Simulation summary

compound, symmetry, system, method, result
NaFeGeO4, Pc, -, r²SCAN+U, net magnetic moment 0.00 μB per atom
LuAgCd, P-62m, -, DFT (r2SCAN), density 10.03 g/cm³; energy above competing phases 8 meV/atom; cohesive energy 3.05 eV/atom; states at Fermi level 0.64 per eV per atom
ZrRh3B2, P6/mmm, -, DFT-PBE, formation energy -0.63 eV per atom
Y2Cu2O5, Pna2_1, -, hybrid DFT (HSE06), calculated least direct gap 3.63 eV
Ba2PbO3, P321, -, r²SCAN+rVV10, net magnetic moment 0.00 μB per atom
SrNiPbSn3, Cmcm, -, DFT-PBE, calculated band gap 0.00 eV
Y2Sc3N5, C2/m, +1.5% biaxial strain in the (001) plane, DFT-PBE, "energy relative to the unstrained cell 6.470 meV/atom; mean in-plane stress, positive in tension 5.611 GPa"
NiH (nickel hydride), F-43m, -, DFT-PBE, density 7.04 g/cm³; energy above competing phases 14 meV/atom; cohesive energy 3.53 eV/atom; states at Fermi level 0.39 per eV per atom